Calculated properties

| Crystal | Space group | System | Method | Result |
|---|---|---|---|---|
| Na$_{2}$SrCoO$_{4}$ | I$\bar{4}$, No. 82 | - | r2SCAN+U shifted to the HSE06 gap | n$_{o}$(589 nm) 2.33; n (E ∥ c, λ = 589 nm) 1.75 |
| Sc$_{3}$Hf | Imm2, No. 44 | - | DFT-r2SCAN | abs(m$_{spin}$) on Sc (SOC) 0.23 μB; total spin magnetic moment with spin-orbit coupling 1.26 μB per formula unit |
| Al$_{2}$TeSe$_{2}$ | I4$_{1}$md, No. 109 | V$_{Se}$ | r2SCAN+rVV10 with HSE06 band edges | ZPL (h⁺ capture at q = -1) 2.02 eV; relaxation energy for hole capture in charge state -1 0.50 eV; avg. phonon energy (h⁺ capture at q = -1) 31 meV; Huang–Rhys factor (lower bound) for hole capture in the -1 charge state 16.3; classical barrier ΔE$_{b}$ for non-radiative hole capture in the -1 charge state 1.16 eV; vertical emission energy for radiative hole capture by the -1 state 1.52 eV |
| Y2Ir4ZnGe3 | P-4m2 | - | DFT-r2SCAN | ratio of absorption cross-section to particle volume for a small sphere suspended in water at wavelengths of 400 to 700 nm 16 μm²/μm³; ratio of absorption cross-section to particle volume for a small sphere suspended in water at wavelengths of 700 to 1350 nm 5.7 μm²/μm³ |